BaAg2SiSe4 (I222) by r2SCAN+rVV10 shifted to the HSE06 gap -> refractive index at 589 nm for light polarized along a 2.86, index of refraction along b at a wavelength of 589 nm 2.82, refractive index for 589 nm light polarised parallel to the c-axis 2.63
RbNbO5AsCl (P4/nmm, no. 129) by r2SCAN -> EFG tensor eigenvalue Vzz for Rb -0.021 ×10²¹ V/m², Rb quadrupolar asymmetry parameter ηQ 0.00, magnitude of e²qQ/h at the Rb site 0.066 MHz, highest-frequency Rb NQR line 0.033 MHz, EFG tensor eigenvalue Vzz for Nb -3.92 ×10²¹ V/m², Nb quadrupolar asymmetry parameter ηQ 0.00
Ga3CuSc2 (Fmmm, no. 69) by r2SCAN -> mean interband ε″ (800–2500 nm) 21
PbZn2AuBa (I4mm, no. 107), at the lattice parameters of BaAuZn2Ge by r2SCAN -> average nearest-neighbor distance 2.752 Å, ⟨d⟩ from the Pb site to its 5 NNs 2.713 Å
HfTi3CN3 (Pm-3m) by PBEsol (remark: without LO-TO splitting) -> highest-frequency Γ mode without LO–TO splitting 619 1/cm
CdS(100) (F-43m)/MgGeAs2(001) (I-42d) interface by HSE06 (remark: not checked against measurements) -> hole barrier from CdS into MgGeAs2 -0.96 eV, electron barrier from MgGeAs2 into CdS -0.38 eV
CdAlSbS (Cc) by r2SCAN+rVV10 -> bulk modulus B0 57 GPa
V2TiB4 (Immm, no. 71), (141) slab by r2SCAN -> surface formation energy 3.6 J/m²
V3MoO6 (R3) by r2SCAN (remark: doubtful) -> lowest zone-center optical phonon frequency (negative if imaginary) -209.6 1/cm
Cd2MgSe2Te (Imm2, no. 44) by TM (remark: doubtful: it includes the strain energy of another functional's geometry) -> heat of formation -0.7 eV atom⁻¹
KNH2SeO3 (P21/c, no. 14) by r2SCAN+rVV10 shifted to the HSE06 gap -> direct absorption onset at α = 1 μm⁻¹ 6.33 eV, calculated absorption onset energy minus bandgap 0.41 eV, direct absorption onset at α = 10 μm⁻¹ 6.99 eV, direct absorption coefficient at 589 nm 0.00 per μm, theoretical maximum power conversion efficiency of a 0.5 μm thick solar cell from direct absorption 0.0 %
Ir2CuO5 (P2/m, no. 10) by r2SCAN -> maximum local magnetic moment 0.50 μB, μ0M 0.00 T, absolute DOS spin polarization at EF 0.00 %
AlNb2C (R-3m, no. 166), under biaxial strain of -1.5% in the (0001) plane by HSE06 -> lowest zone-center optical phonon frequency (negative if imaginary) 165.2 1/cm
CaV2O4 (Fddd) by r2SCAN+U -> heat of formation -2.7 eV atom⁻¹
PtMo2S6 (P-3m1, no. 164) by r2SCAN+rVV10 -> heat of formation -0.6 eV atom⁻¹
AlGa4CuTe8 (P-42m, no. 111) by LDA (remark: doubtful: it includes the strain energy of another functional's geometry) -> heat of formation -0.2 eV atom⁻¹